compound	space group	system	functional	remark	result
ZnZr₃N	Cmcm	-	DFT-r2SCAN	-	percentage change in lattice constant a for a volume change of 1% 0.28; Δb/b (%) per 1% ΔV/V 0.40; Δc/c_0 in percent at a ΔV/V_0 of 1% 0.32
NdErO2(CN2)	P3m1	-	DFT-r2SCAN	-	electron DOS mass m_de 0.80 m0; N_c at room temperature 1.8e+19 cm^-3; energy offset of the second conduction band from the first 1.04 eV; m_h* 3.0 m0; hole density-of-states effective mass 8.1 m0; effective density of states at the valence band edge at room temperature 5.8e+20 cm^-3
YHfN	R-3m	-	DFT-r2SCAN	-	incompressibility 121 GPa
stannite SnHgCu₂Te₄	-	nitrogen atom occupying a tellurium lattice site (N_Te), in the growth that favours it most	r²SCAN+rVV10 with HSE06 band edges	-	defect formation energy of the 0 charge state for E_F at the valence band edge 3.37 eV; defect formation energy of the -1 charge state for E_F at the valence band edge 3.39 eV
KBaGdMo3O12	C2	-	DFT-r2SCAN	-	enthalpy of formation -2.67 eV per atom
Pd₂Ni₂TiHf₂As₄	Pm	-	DFT-r2SCAN	metallic, and in good metals electrons carry most of the heat	ratio of bulk to shear moduli (K/G) 2.28; v_l 4.89 km/s; transverse acoustic velocity 2.57 km/s; average elastic wave velocity v_m 2.87 km/s; characteristic Debye temperature Θ 337 K; glass limit of κ_lat 0.87 W/(m K)
AlCu₅Pd₂	Pbam	-	DFT-r2SCAN	-	mean atoms-in-molecules (AIM) basin volume for Pd 17.4 Å3; mean atoms-in-molecules (AIM) basin volume for Cu 11.9 Å3; mean atoms-in-molecules (AIM) basin volume for Al 6.5 Å3
R3m NiS(022̄1) deposited on Fd3̄m Ge(110)	-	-	r²SCAN+rVV10 with HSE06 band edges	this method failed a lab check: a barrier's change between two metals on one substrate	φ_Bn 0.74 eV; φ_Bp -0.07 eV
CaMnO₅As	P2₁2₁2₁	-	r²SCAN+U	-	average Bader charge of Ca 1.66 e; average Bader charge of Mn 1.85 e; average Bader charge of As 2.80 e; average Bader charge of O -1.26 e
Pnma Ca₂Sn(001) deposited on P6₃mc AlN(112̄0), lattice match 2	-	-	r²SCAN+rVV10	-	work of separation 1.26 J m-2; smallest cross-interface atomic separation 2.20 Å; potential step due to the interface dipole -0.497 eV
Rb2LiAlH6	P-3m1	-	WC	-	hole effective mass (harmonic mean over directions) 0.965 m0
BaBi3	Pm-3m	-	r²SCAN+rVV10	-	net magnetic moment μ 0.00 μB/atom
SnAuTe	Pca2₁	119Sn Mössbauer spectrum	r²SCAN+rVV10	-	tin isomer shift referenced to SnO₂ or CaSnO₃ 2.56 mm/s; electric quadrupole splitting at the tin nucleus -0.61 mm/s; EFG V_zz (Sn) 7.41 ×10²¹ V/m²; EFG asymmetry parameter η at the Sn site 0.08
MoRb₄F₁₀	Cm	-	DFT-r2SCAN	-	enthalpy of formation -2.85 eV per atom
Zn₄Mg₃Sr₂	Cmce	-	DFT-r2SCAN	-	plasma frequency 3.66 eV; root mean square (RMS) electron velocity on the Fermi surface 5.04 ×10⁵ m/s; ρλ 20.0 ×10⁻¹⁶ Ω m²; min. plasma freq. 3.35 eV; max. plasma freq. 4.02 eV; ρ × λ (best axis) 17.1 ×10⁻¹⁶ Ω m²
C₁₂H₁₆N₆O₆	P2₁/c	-	r²SCAN+rVV10	-	number of electrons in occupied 2p states per N atom 2.9; DOS-weighted average of E − E_VBM over occupied N 2p states -5.35 eV